First-principles data

- AgCr4CuSe8 in F-43m: r2SCAN + spin-orbit coupling total spin magnetisation (μ₀M_spin) 0.43 T
- Zr3Co8Cu in R3m: r2SCAN + spin-orbit coupling total spin magnetisation (μ₀M_spin) 0.70 T
- F6KMoPb in P-31c: r2SCAN + spin-orbit coupling total spin magnetisation (μ₀M_spin) 0.21 T
- Co2VSn in Fm-3m: r2SCAN + spin-orbit coupling total spin magnetisation (μ₀M_spin) 0.66 T; vs experiment: saturation moment per atom = 0.302 μB (L2_1 Heusler)
- iron platinum in I41/amd: r2SCAN + spin-orbit coupling total spin magnetisation (μ₀M_spin) 1.51 T; vs experiment: FePt (P4/mmm): saturation magnetisation = 1.43 T (298 K)
- CoLa2Mg4Pt in Amm2: r2SCAN + spin-orbit coupling total spin magnetisation (μ₀M_spin) 0.08 T
- FeIrY in Imma: r2SCAN + spin-orbit coupling total spin magnetisation (μ₀M_spin) 0.60 T
- TaFeNiRu in Pmmm: r2SCAN + spin-orbit coupling total spin magnetisation (μ₀M_spin) 0.58 T
- FePt12V3 in P4/mmm: r2SCAN + spin-orbit coupling total spin magnetisation (μ₀M_spin) 0.45 T
- MnNi12Si3 in P4/mmm: r2SCAN + spin-orbit coupling total spin magnetisation (μ₀M_spin) 0.48 T
- CoTi4S8 in C2/m: r2SCAN + spin-orbit coupling total spin magnetisation (μ₀M_spin) 0.07 T
- Fe5Sb2 in Ibam: r2SCAN + spin-orbit coupling total spin magnetisation (μ₀M_spin) 1.48 T
- Ni4PdPt5 in Pmmm: r2SCAN + spin-orbit coupling total spin magnetisation (μ₀M_spin) 0.50 T
- Cr2VTe4 in C2/m: r2SCAN + spin-orbit coupling total spin magnetisation (μ₀M_spin) 0.60 T
- Co2FeMn in Imm2: r2SCAN + spin-orbit coupling total spin magnetisation (μ₀M_spin) 2.43 T
- HfCoNi2 in P4/mmm: r2SCAN + spin-orbit coupling total spin magnetisation (μ₀M_spin) 0.19 T
- Co8Ga in I4/mmm: r2SCAN + spin-orbit coupling total spin magnetisation (μ₀M_spin) 1.62 T
- Cu2Pt3Rh in P4/mmm: r2SCAN + spin-orbit coupling total spin magnetisation (μ₀M_spin) 0.23 T
- Co2Rh3Pt3 in Pmmm: r2SCAN + spin-orbit coupling total spin magnetisation (μ₀M_spin) 0.70 T
- lithium vanadium fluorophosphate in P-1: r2SCAN + spin-orbit coupling total spin magnetisation (μ₀M_spin) 0.27 T
- Bi2MnF12 in P1: r2SCAN + spin-orbit coupling total spin magnetisation (μ₀M_spin) 0.17 T